Formula, Space group, Functional, Unit cell volume (16 atoms) [Å³]
ordered InP0.5Sb0.5, "Cm, no. 8", r²SCAN, 482.1